{"formula": "Li₂S", "sg": "Pn3̄m", "xc": "r2SCAN meta-GGA", "unit cell volume (Z = 2) [Å³]": 142.5}
{"formula": "Fr₂PBr₅", "sg": "I4mm", "xc": "PET-MAD-S 1.6 (machine-learned potential)", "unit cell volume (Z = 2) [Å³]": 622.2}
{"formula": "SmAgPb", "sg": "P6₃mc", "xc": "r2SCAN meta-GGA", "unit cell volume [Å³]": 153.5, "number of atoms in the cell": 6}
{"formula": "NbAs", "sg": "P-6m2", "xc": "PET-MAD-S 1.6 (machine-learned potential)", "unit cell volume [Å³]": 34.99, "number of formula units Z": 1}
{"formula": "Cu₂S", "sg": "Pn3̄m", "xc": "SevenNet-0+D3(BJ) (machine-learned potential)", "unit cell volume [Å³]": 115.0, "number of atoms in the cell": 6, "volume per atom [Å³]": 19.17}
{"formula": "Ga2O3", "sg": "R3m", "xc": "SevenNet-l3i5+D3(BJ) (machine-learned potential)", "unit cell volume (hexagonal axes) [Å³]": 156.6, "number of atoms in the cell": 15, "volume per atom [Å³]": 10.44}
{"formula": "Cu₂HgSnSTe₂Se", "sg": "Cm", "xc": "DFT (PBEsol)", "unit cell volume (Z = 2) [Å³]": 413.4}
{"formula": "CuAu-I ordered InGaAs₂", "xc": "AM05", "unit cell volume [Å³]": 102.1, "number of atoms in the cell": 4}
{"formula": "RhIrZn₂", "sg": "R3̄m", "xc": "r2SCAN meta-GGA", "unit cell volume (hexagonal axes) [Å³]": 164.8, "number of atoms in the cell": 12}
{"formula": "HfZr₂Ti₃H₆", "sg": "Pm", "xc": "vdW-DF-cx", "unit cell volume [Å³]": 135.0, "number of atoms in the cell": 12, "volume per atom [Å³]": 11.25}
{"formula": "Na2Cu3O4", "sg": "C2/m", "xc": "HSE06 hybrid DFT", "unit cell volume (Z = 2) [Å³]": 200.0}
{"formula": "Cd₈SSe₃Te₄", "sg": "C2/m", "xc": "PET-MAD-S 1.6 (machine-learned potential)", "unit cell volume [Å³]": 804.8, "number of formula units Z": 2}
{"formula": "ZnSc₂PbO₆", "sg": "P6̄m2", "xc": "SevenNet-l3i5 (machine-learned potential)", "unit cell volume [Å³]": 130.0, "number of formula units Z": 1}
{"formula": "CrCl₂", "sg": "Pnnm", "xc": "r2SCAN meta-GGA", "unit cell volume (6 atoms) [Å³]": 139.1, "volume per atom [Å³]": 23.19}
{"formula": "Pb₄GeSn₃", "sg": "P2", "xc": "PET-OMat-S (machine-learned potential)", "unit cell volume [Å³]": 306.3, "number of atoms in the cell": 8, "volume per atom [Å³]": 38.28}
{"formula": "Mg2ZrTiO6", "sg": "P4/mmm", "xc": "DFT (PBEsol)", "unit cell volume [Å³]": 123.4, "number of atoms in the cell": 10, "volume per atom [Å³]": 12.34}